Simulation summary

Q: What does HSE06@PBE give for B2 N1 P1 in No. 115 (+2.4% biaxial strain parallel to (001))?
A: The computed lowest direct bandgap is 1.305 eV.

Task: estimate the HSEsol result for NaBa2Cu3S5 in C2/m.
Answer: computed electronic band gap 1.6 eV

Task: estimate the PBEsol+U result for uranous-uranic oxide (U3O8) in No. 65.
Answer: total magnetic moment per atom 0.2 μB per atom

Q: What does r2SCAN give for Cs3 H5 Pd1 in No. 127?
A: The avg. Bader charge (Cs) is 0.79 e, the avg. Bader charge (Pd) is -0.07 e and the avg. Bader charge (H) is -0.46 e.

Q: What does r2SCAN give for Ba2CuAu3Al4 in P-4m2?
A: The ρ_calc is 7.73 g/cm^3.

Q: What does r²SCAN+rVV10 give for SiO2-B2O3-CaO-Y2O3 glass (20.4 mol% CaO, 18.5 mol% B2O3 and 8.9 mol% Y2O3, balance SiO2) (remark: a learned potential made the glass)?
A: The density d is 2.85 g/cm^3.

Task: estimate the r2SCAN result for hexagonal NiSe in P63/mmc.
Answer: unit cell dimension a 3.652 Å, c-axis length 5.259 Å, ρ_calc 7.526 g/cm^3, mean nearest-neighbour distance 2.485 Å and average bond length from Ni to its 8 closest atoms 2.521 Å
Experimentally, NiSe (P63/mmc) has a = 3.66, c = 5.36 Å (NiAs type) and a density of 7.2 g/cm³ (hexagonal, 298 K).

Task: estimate the r²SCAN with HSE06 band edges result for a Hf antisite on the Ca site in Ca3 Hf4 O12 Sr1 in No. 6 (1a site (0.48, 0, 0.51), most favorable growth conditions for the defect) (remark: further charges may be stable).
Answer: defect formation energy E^f for a mid-gap Fermi level -2.07 eV

Q: What does LDA give for NaLiZnSiSe4 in Pc?
A: The computed electronic band gap is 2.1 eV.

Q: What does evGW@r²SCAN give for HfSi5C6 in R3 (-1.5% biaxial strain in the (0001) plane)?
A: The computed electronic band gap is 2.3 eV.

Task: estimate the r2SCAN result for Ag2 In1 Y5 in No. 140.
Answer: root-mean-square Fermi velocity 1.85 ×10⁵ m/s and ħω_p (max) 2.08 eV

Q: What does r2SCAN give for Al2 Au1 Rh1 in No. 38?
A: The computed electronic band gap is 0.0 eV.

Task: estimate the HSE06 result for Fe1 K8 S16 Sb7 in No. 5.
Answer: computed electronic band gap 1.9 eV

Q: What does PBEsol give for Pd1 Pt1 in No. 187?
A: The C13 is 170.6 GPa, the C33 is 351.0 GPa, the C44 is 32.45 GPa, the Hill-averaged Poisson ratio is 0.389, the longitudinal sound velocity v_l (polycrystalline) is 4.382 km/s and the transverse elastic wave velocity in the polycrystal is 1.871 km/s.

Q: What does r2SCAN give for Ca3 In9 Zn2 in No. 71?
A: The ε″ (interband, 0.5 eV) is 77, the ε″ (interband, 0.75 eV) is 62, the ε″ (interband, 1 eV) is 40, the ε″ (interband, 1.25 eV) is 42, the ε″ (interband, 1.5 eV) is 36 and the ε″ (interband, 2 eV) is 27.

Task: estimate the r2SCAN result for Ca1 Ga6 Mg6 in No. 71.
Answer: computed electronic band gap 0.0 eV

Task: estimate the r2SCAN result for an α-neptunium(010) slab (terminated by Np over Np).
Answer: workfunction 3.6 eV

Task: estimate the PBEsol result for Ge2 Nb1 O8 Sc1 in No. 82 (remark: doubtful).
Answer: electron band mass 1.93 m0

Task: estimate the r2SCAN result for Mg1 O2 Zn1 in No. 156.
Answer: Debye velocity v_D 3.70 km/s, maximum speed of sound in any direction 6.97 km/s, lowest elastic wave velocity along any direction 3.26 km/s, polycrystalline acoustic impedance 29.1 MRayl and Cahill–Watson–Pohl κ_L,min at room temperature 1.17 W/m·K

Task: estimate the r²SCAN+rVV10 result for the (110) surface of Pb9O4Br10 in P4/n (ending in half a plane of PbBr over Br, from the bulk band edges).
Answer: E_vac − E_CBM 3.6 eV

Q: What does the study of a defect (r²SCAN, against HSE06's band edges) give for interstitial Zn in Cu2In2SeS3 in C2?
A: The mid-gap defect formation energy in the most favourable chemical-potential limit is 2.15 eV and the interstitial formation energy at mid-gap (elemental reference) is 1.22 eV.

Q: What does r2SCAN give for NbMnRh6 in P4/mmm?
A: The NN Rh–Rh separation is 2.70 Å, the distance between the nearest manganese and rhodium atoms is 2.71 Å and the distance between the nearest niobium and rhodium atoms is 2.72 Å.

Task: estimate the r²SCAN+rVV10 result for Al2 Ca1 H16 N8 in No. 7.
Answer: electron band mass 0.49 m0

Q: What does r2SCAN give for P1 Pt1 Tb1 in No. 187?
A: The CIE 1976 lightness is 71, the redness (a*) is 2, the yellowness (b*) is 7 and the C* is 8.

Task: estimate the r2SCAN result for Cu1 Ni5 Zn3 in No. 189.
Answer: formation energy -0.1 eV per atom

Task: estimate the r²SCAN+rVV10 result for the (001) surface of Cs2CdSnTe4 in Fddd.
Answer: γ_surf 0.2 J/m²

Q: What does r2SCAN give for O5 Ra1 Zr2 in No. 12?
A: The phonon thermal conductivity κ_ph in the direction where it is highest, from the Boltzmann equation with r2SCAN at room temperature is 3.06 W/m·K.

Task: estimate the r²SCAN + spin-orbit coupling result for hole carriers in C2H3KN8O2 in No. 2 (remark: The holes are so heavy that they may hop rather than move in bands, which the calculation assumes).
Answer: peak relaxation-time-normalized power factor at room temperature 3.7 ×10¹⁰ W/(m K² s), peak relaxation-time-normalized power factor at 600 K 3.5 ×10¹⁰ W/(m K² s) and peak relaxation-time-normalized power factor at 900 K 2.9 ×10¹⁰ W/(m K² s)

Q: What does r2SCAN give for Mg4 Sn3 Sr1 in No. 123?
A: The solar absorptance of an opaque sample is 51 %, the luminous transmittance T_lum for a 10 nm thin film is 15 %, the hyperbolic bandwidth is 0.00 eV and the average imaginary part of the interband relative permittivity (800–2500 nm) is 4.8.

Task: estimate the r2SCAN result for Ti5Zn2Sn in I4/mmm.
Answer: maximum ρλ over the transport axes 25.6 ×10⁻¹⁶ Ω m² and transport spin polarisation -24 %

Q: What does r²SCAN+rVV10 give for GaSn2Sb in I-42d?
A: The ε″ (interband, 3 eV) is 19 and the ε″ (interband, 5 eV) is 7.5.

Task: estimate the r2SCAN result for Mg3HfRh4 in P4/mmm.
Answer: bulk modulus K 146 GPa